Simulation summary

r2SCAN+rVV10 predicts that the ML SnS/TaN(100) interface (remark: the sheet didn't stay whole) has an interfacial separation d_int of 2.75 Å and a contact work function of 3.16 eV.
r2SCAN+rVV10 predicts that a film of Ir(001) on SrF2(111) (fluorite structure) has an equilibrium interface separation deq of 2.27 Å.